Calculated properties

crystal	space group	system	functional	remark	magnetization M [μB per atom]
Cd15ZnSe16	Im-3m	-	B3LYP	-	0.0
ScFeCo	Imma	-	r2SCAN	-	1.0
Mn2Ni3Pd3	Pmmm	-	r2SCAN	-	1.4
Ti4RuGe	P3m1	-	r2SCAN	the magnetic order is undecided	0.1
Rh4Pd6CdSi5	Pm	-	PBEsol	-	0.0
SrLaAl	I4/mmm	-	r2SCAN	the magnetic order is undecided	0.2
CuTi2S4	R-3m	-	r2SCAN	the magnetic order is undecided	0.1
CaB2C2	P4/mbm	-	r²SCAN+rVV10	-	0.0
ScRhGe	Ima2	-	r2SCAN	-	0.0
GeNbCl5F3	P-1	-	r²SCAN+rVV10	-	0.0
CoFeBi2O8	Cmmm	+2.25% biaxial strain in the (100) plane, other dimensions held	r2SCAN	-	0.4
Zr2Co3Ga	P63/mmc	-	r2SCAN	-	0.0
Sc4Np4O11	Pm	-	r2SCAN	-	0.0
Ca2Mn2C3	C2/m	-	r2SCAN	-	0.0
Li2B4N5H	Pnma	-	PBEsol	-	0.0
Na4MgFe3(PO4)4	P-1	-	r²SCAN+U	the magnetic order is undecided	0.1